DFT results

r2SCAN shifted to the HSE06 gap run on orthorhombic Rb2MgH4 (rubidium magnesium hydride) in Pnma, #62 finished: static refractive index n(0) = 1.62, electronic dielectric constant = 2.62, 589 nm refractive index = 1.66, long-wavelength Δn = 0.004, birefringence at 589 nm = 0.003, Abbe number (ν_d) = 23
r2SCAN shifted to the HSE06 gap run on orthorhombic Ag(AsF6)F in Imma, #74 finished: static refractive index n(0) = 1.60, electronic dielectric constant = 2.57, 589 nm refractive index = 1.72, long-wavelength Δn = 0.437, birefringence at 589 nm = 0.690, photon energy at which the direct absorption coefficient reaches 1 μm⁻¹ = 3.04 eV